Calculated properties

[r2SCAN+U] calcite-type FeBO3: energy offset ΔE to the next same-spin valence band = 0.33 eV
[HSE12] SrCaAuAg (Amm2): density of electronic states g(E) within roughly 0.2 eV on either side of the Fermi level = 0.466 states/eV per atom, average electron speed at the Fermi level = 6.029 10⁵ m/s
[r2SCAN shifted to the HSE06 gap] BiBO3 (R-3c): RI (long-wavelength limit) = 2.09, ion-clamped dielectric constant = 4.38, index of refraction n for 589 nm light = 2.16, long-wavelength refractive-index anisotropy = 0.063, birefringence value (Δn) at λ = 589 nm = 0.069, V-number = 23
[r2SCAN+rVV10] Ag2ICl6 (C2/c): occupation n_4d per Ag atom = 9.7, centroid of the occupied Ag 4d PDOS (EF = 0) = -2.94 eV, occupation n_5p per I atom = 4.0, occupation n_3p per Cl atom = 5.4, centroid of the occupied Cl 3p PDOS (EF = 0) = -2.67 eV
[r2SCAN+U shifted to the HSE06 gap] MgCo4O8 (C2/m): RI (long-wavelength limit) = 2.49, ion-clamped dielectric constant = 6.20, index of refraction n for 589 nm light = 2.74, long-wavelength refractive-index anisotropy = 0.450, birefringence value (Δn) at λ = 589 nm = 0.608, lowest photon energy with direct absorption coefficient α_dir ≥ 1 μm⁻¹ = 2.48 eV
[r2SCAN] Cs3Rb2CeF9 (P-3m1): mh* (ab plane) = 38 m_e
[r2SCAN] La3NiAl3Si2 (P-62m): V/N = 21.8 Å³ per atom
[r2SCAN] Ag2MgSnS4 (I-4): VBM shift per unit temperature at 300 K excluding lattice expansion = 0.07 meV/K, ZPR_v at fixed lattice constants = 48 meV, fixed-lattice ΔE_VBM(300 K) = 48 meV
[r2SCAN+rVV10] Cu4ZrTe4 (I-42m): elastic constant C11 = 87.0 GPa, elastic constant C12 = 42.3 GPa, elastic constant C13 = 45.9 GPa, elastic constant C33 = 97.1 GPa, elastic constant C44 = 32.5 GPa, elastic constant C66 = 39.6 GPa
[r2SCAN] amorphous La18.18Si18.18O63.64, Yb dopant on a La site, mean over sites (remark: the same calculation in HSE06 failed its lab check; a learned potential made the glass): (+/0) charge transition level above the VBM = 0.11 eV, acceptor ionization energy (0/-) = 3.05 eV
[HISS+SOC] Pb6CdSTe6 (R3m) (remark: doubtful: this method may have relaxed the cell to another structure than the given one): V/N = 32.8 Å³ per atom
[r2SCAN] SrPdIn2Sn (I4mm): first-neighbor distance r(Pd–Sn) = 2.65 Å, first-neighbor distance r(Pd–In) = 2.71 Å, first-neighbor distance r(Sr–Sn) = 3.46 Å
[r2SCAN] CuScSnSeS2 (Cmcm): Vzz(S) = 2.50 ×10²¹ V/m², sulfur electric field gradient (EFG) asymmetry parameter = 0.34, abs(CQ) for S = 4.20 MHz, max. NQR freq. (S) = 2.14 MHz
[r2SCAN] Tl3WO3F3 (R3): energy spacing of the two uppermost valence bands = 0.54 eV
[r2SCAN+rVV10] Ba2Cu2ZrSe5 (C2/m): E_hull = 0.0 meV atom⁻¹, cohesive energy of the solid = 4.75 eV atom⁻¹, D_calc = 5.98 g/cm3
[r2SCAN+U] BiCrGeO6 (P42nm): occupation n_6s per Bi atom = 1.0, occupied Bi 6s band centre relative to the VBM = -9.93 eV, occupation n_6p per Bi atom = 1.1, occupied Bi 6p band centre relative to the VBM = -5.21 eV, occupation n_3d per Cr atom = 4.0, occupied Cr 3d band centre relative to the VBM = -2.31 eV